Calculated properties

Calculations on KYS2 (space group R3m, No. 160) with r²SCAN yield a volume of the unit cell (hexagonal axes) of 313.3 Å³ and a number of atoms in the cell of 12. Calculations on GaAl2N3 (space group P-3m1, No. 164) with GGA-PBEsol yield a volume of the unit cell (Z = 1) of 51.95 Å³. Calculations on Cs3SO4H (space group P-43m, No. 215) with r²SCAN yield a volume of the unit cell (Z = 1) of 214.2 Å³. Calculations on K3MnO4 (space group Pmn21) with GGA-PBE yield a volume of the unit cell (16 atoms) of 330.2 Å³ and a volume per atom of 20.64 Å³. Calculations on InGa3N4 (space group Pm) with GGA-PBE yield a volume of the unit cell of 102.1 Å³ and a number of atoms in the cell of 8. Calculations on Cr4NiGaC2 (space group P-6m2, No. 187) with GGA-PBEsol yield a volume of the unit cell (Z = 1) of 83.05 Å³ and a volume per atom of 10.38 Å³. Calculations on NaCuSe (space group P6_3/mmc, No. 194) with r²SCAN yield a volume of the unit cell (Z = 2) of 119.4 Å³. With r2SCAN+D3, we obtain for L12 Pd3Sn (space group Pm-3m) a volume of the unit cell of 62.96 Å³ and a number of atoms in the cell of 4.